Calculated properties

[optB86b-vdW] Sn₃SiGe (space group Imma) (remark: doubtful: it includes the strain energy of another functional's geometry): mixing energy relative to Sn₃Si₂ and Sn₃Ge₂ in the Imma structure = 6.748 meV atom⁻¹